DFT results

- 1L-GaTe/PdTe2: r2SCAN+rVV10 unrelaxed work of separation 0.325 J/m², spacing 3.19 Å, work function of the contact 4.803 eV, change of vacuum level on adding the sheet -0.223 eV
- 1L-SnS2/AuAl2(111): r2SCAN+rVV10 (remark: the sheet didn't stay whole) unrelaxed work of separation 2.58 J/m², spacing 1.62 Å, work function of the contact 4.56 eV
- 1L-MoSSe (Se side down)/TiTe2: r2SCAN+rVV10 unrelaxed work of separation 0.277 J/m², spacing 3.627 Å, work function of the contact 5.028 eV, change of vacuum level on adding the sheet 0.660 eV
- 1L-InSe/Mo(110): r2SCAN+rVV10 (remark: the sheet didn't stay whole) unrelaxed work of separation 4.393 J/m², spacing 1.96 Å, work function of the contact 4.703 eV, change of vacuum level on adding the sheet 0.583 eV
- 1L-ZrSe2/NbN(100): r2SCAN+rVV10 unrelaxed work of separation 1.386 J/m², spacing 2.718 Å, work function of the contact 3.214 eV, change of vacuum level on adding the sheet 1.787 eV
- 1L-GaSe/Tl(0001): r2SCAN+rVV10 unrelaxed work of separation 0.345 J/m², spacing 3.26 Å, work function of the contact 3.56 eV, change of vacuum level on adding the sheet 0.236 eV
- monolayer GeSe on NbS2: r2SCAN+rVV10 unrelaxed work of separation 0.441 J/m², spacing 3.039 Å, work function of the contact 6.281 eV, change of vacuum level on adding the sheet -1.053 eV
- 1L-phosphorene/TaS2: r2SCAN+rVV10 unrelaxed work of separation 0.331 J/m², spacing 3.33 Å, work function of the contact 6.11 eV, change of vacuum level on adding the sheet -0.815 eV
- monolayer MoSSe (Se side down) on Pd(111): r2SCAN+rVV10 unrelaxed work of separation 1.29 J/m², spacing 2.40 Å, work function of the contact 5.28 eV, change of vacuum level on adding the sheet 0.186 eV
- monolayer α-In2Se3 (tetrahedral In down) on Pb(110): r2SCAN+rVV10 unrelaxed work of separation 0.337 J/m², spacing 3.03 Å, work function of the contact 3.774 eV, change of vacuum level on adding the sheet 1.731 eV
- 1L-WSi2N4/Pt(111): r2SCAN+rVV10 unrelaxed work of separation 0.554 J/m², spacing 3.11 Å, work function of the contact 5.82 eV, change of vacuum level on adding the sheet -0.951 eV
- 1L-arsenene/Zn(0001): r2SCAN+rVV10 unrelaxed work of separation 0.504 J/m², spacing 3.006 Å, work function of the contact 4.324 eV
- 1L-MoSe2/In(101): r2SCAN+rVV10 unrelaxed work of separation 0.454 J/m², spacing 3.23 Å, work function of the contact 3.92 eV, change of vacuum level on adding the sheet 0.262 eV
- 1L-SnS2/Sb(0001): r2SCAN+rVV10 unrelaxed work of separation 0.265 J/m², spacing 3.342 Å, work function of the contact 4.154 eV